First-principles data

[DFT-r2SCAN] V2NiGa (space group No. 71) (remark: The state that began with all its spins parallel has lost its moments, and lies 40 meV per spin above this order in r2SCAN, which is far less than parallel spins do in the model. So its spins don't follow the model, and none of these values can be relied on): Néel temperature = 533 K, magnetic transition temperature (MFA) = 827 K, asymptotic Curie temperature = -845 K, width of the magnon spectrum = 401 meV, fastest spin-wave speed = 100 km s⁻¹